1. Hf<sub>3</sub>O (space group No. 182): r²SCAN volume of the conventional unit cell 137.0 Å³, number of formula units Z 2
2. Bi<sub>2</sub>ZnBa (space group No. 139): r²SCAN+rVV10 unit cell volume 505.6 Å³, number of atoms in the cell 16